First-principles data

Tl5GaF8 (F-43m) by r2SCAN shifted to the HSE06 gap => onset of direct absorption at 10 per μm 4.76 eV, direct absorption at 589 nm 0.00 per μm, efficiency of an ideal solar cell 0.5 μm thick by direct absorption 0.0 %